Simulation summary

- trigonal Se, -1% uniaxial strain along [0001]: PBE+D3(BJ) average strain perpendicular to the loading direction 0.607 %
- α-CTa2, +3% uniaxial strain along [0001]: GGA-PBEsol average strain perpendicular to the loading direction -0.636 %
- Au5Sn [R32], +2.4% uniaxial strain along [0001]: GGA-PBEsol average strain perpendicular to the loading direction -0.778 %
- MgBe2N2 [P-3m1], +0.5% uniaxial strain along [0001]: GGA-PBEsol average strain perpendicular to the loading direction -0.066 %